{"compound": "YAl3Cl12", "space_group": "P3112", "method": "r²SCAN+rVV10", "calculated smallest direct gap [eV]": 4.55}